{"formula": "Ni7SnP2", "sg": "No. 139", "xc": "r²SCAN", "DOS at EF [per eV per atom]": 0.58}
{"formula": "Ba8AgO2", "sg": "No. 15", "xc": "r2SCAN+rVV10", "DOS at EF [per eV per atom]": 0.79}
{"formula": "Ni2RhCu", "sg": "No. 123", "xc": "r²SCAN", "DOS at EF [per eV per atom]": 0.62}
{"formula": "CaFeRuB2", "sg": "No. 119", "xc": "r²SCAN", "DOS at EF [per eV per atom]": 0.21}
{"formula": "V2CoB2", "sg": "No. 127", "xc": "r²SCAN", "DOS at EF [per eV per atom]": 0.36}
{"formula": "ScRh2Al", "sg": "P4/mmm", "xc": "r²SCAN", "DOS at EF [per eV per atom]": 0.14}
{"formula": "MgCo4P12O36", "sg": "No. 1", "xc": "r2SCAN+U", "DOS at EF [per eV per atom]": 0.27}
{"formula": "TaNbSb4", "sg": "No. 8", "xc": "r²SCAN", "DOS at EF [per eV per atom]": 0.11}
{"formula": "Co2Al2Ge", "sg": "No. 164", "xc": "r²SCAN", "DOS at EF [per eV per atom]": 0.59}
{"formula": "NaMn3(CO3)4", "sg": "No. 155", "xc": "r2SCAN+U", "DOS at EF [per eV per atom]": 0.25}
{"formula": "CaY", "sg": "No. 166", "xc": "r²SCAN", "DOS at EF [per eV per atom]": 0.85}
{"formula": "CeHf2N4", "sg": "Cmcm", "xc": "r²SCAN", "DOS at EF [per eV per atom]": 0.013}
{"formula": "ErCuAs2", "sg": "No. 129", "xc": "r²SCAN", "DOS at EF [per eV per atom]": 0.19}
{"formula": "Rh4PdPt2", "sg": "No. 166", "xc": "r²SCAN", "DOS at EF [per eV per atom]": 1.46}
{"formula": "Cu8As", "sg": "I4/mmm", "xc": "r²SCAN", "DOS at EF [per eV per atom]": 0.32}
{"formula": "La6GeSb5", "sg": "No. 12", "xc": "r2SCAN+rVV10", "DOS at EF [per eV per atom]": 0.53}
{"formula": "La3YIr8", "sg": "No. 160", "xc": "r²SCAN", "DOS at EF [per eV per atom]": 0.35}
{"formula": "TaAu3", "sg": "Pmmn", "xc": "r²SCAN", "DOS at EF [per eV per atom]": 0.32}
{"formula": "LaCoC2", "sg": "Cc", "xc": "r²SCAN", "DOS at EF [per eV per atom]": 0.083}
{"formula": "Ca12MgZn5", "sg": "No. 71", "xc": "r²SCAN", "DOS at EF [per eV per atom]": 0.98}
{"formula": "La12Ag5In", "sg": "No. 71", "xc": "r²SCAN", "DOS at EF [per eV per atom]": 1.25}
{"formula": "Cu2AsF6", "sg": "No. 15", "xc": "r2SCAN+U+rVV10", "DOS at EF [per eV per atom]": 0.24}
{"formula": "Ba3CuFe2O9", "sg": "No. 12", "xc": "r2SCAN+U", "DOS at EF [per eV per atom]": 0.33}
{"formula": "MgRhSn", "sg": "P4/nmm", "xc": "r²SCAN", "DOS at EF [per eV per atom]": 0.56}